{"formula": "rhombohedral NiPtF6", "sg": "R-3, No. 148", "xc": "PBEsol+SOC", "total magnetic moment [μB/formula unit]": 1.99}
{"formula": "rhombohedral FeSnPb2O6", "sg": "R3, No. 146", "xc": "rev-vdW-DF2", "remark": "another spin order may be lower", "magnetic moment per formula unit [μB]": 2.0}